Computed values

- cubic O7Tc2Y2 [Fd-3m]: HSE06 magnetic moment 0.00 μB/formula unit
- cubic CCuF6OTa [P213]: r²SCAN+U+rVV10 magnetic moment 0.00 μB/formula unit
- orthorhombic Cl8CuPdSr2 [Fmmm]: HSE06 (remark: not the ground state; doubtful: two programs disagree under PBEsol) net magnetic moment 1.00 μB/formula unit
- cubic Pb3Th [Pm-3m]: r²SCAN net magnetic moment 0.00 μB/formula unit
- tetragonal CALYO [I4mm]: r²SCAN+rVV10 net moment 0.00 μB/formula unit
- rhombohedral potassium metaborate [R-3m]: HSE06 net magnetic moment 0.00 μB per formula unit
- Pb2CrS2Br2 [I4/mmm]: r²SCAN+rVV10 total spin moment 0.00 μB per formula unit
- tetragonal Fe5Ni3 [I4/mmm]: r²SCAN (remark: another spin order may be lower) net moment per formula unit 16.92 μB
- tetragonal Br2F11Fr5Zr2 [I4/mmm]: r²SCAN magnetic moment 0.00 μB per formula unit
- rhombohedral CaHfLa2O6 [R-3]: HSE06 total magnetic moment per formula unit 0.00 μB
- Ca2Pd4Al3 [Cmce]: r²SCAN magnetic moment 0.00 μB/formula unit
- tetragonal F8IrPd [P4212]: PBE total moment μ_tot 0.1 μB per formula unit
- orthorhombic NbPt2Rh2VZn2 [C222]: HSE06 (remark: another spin order may be lower) net moment per formula unit 1.43 μB
- Mn5FeGe2 [P-4m2]: r²SCAN magnetic moment 3.48 μB/formula unit
- V3Mo2O6 [C2/m]: r²SCAN+U net moment per formula unit 3.00 μB
- tetragonal Fe8Nb3Zr [P-4m2]: PBEsol (remark: the magnetic order is undecided) magnetic moment 0.00 μB/formula unit
- orthorhombic N2NbY [Pnma]: r²SCAN net magnetic moment 0.00 μB per formula unit
- mullite-type BiMn2O5: optB86b-vdW (remark: in its own antiferromagnetic order) total moment μ_tot 0.00 μB per formula unit
- V3PtC [Pm-3m]: r²SCAN net magnetic moment 0.00 μB/formula unit
- monoclinic AgBaCaIO6 [Pc]: HSE06 total spin moment 0.00 μB per formula unit
- Sn4Sb3 [R-3m]: rev-vdW-DF2 net moment per formula unit 0.00 μB
- rhombohedral Cl2Hf2N2Ti [R3m]: r²SCAN+rVV10 magnetic moment 0.00 μB per formula unit
- rhombohedral nickel bromide [R-3m]: HSE03 (remark: other calculations of this phase find no net moment) total magnetic moment 2.00 μB/formula unit
- wurtzite-stannite Cu2ZnGeS4 [Pmn21]: HSE06 total spin moment 0.00 μB/formula unit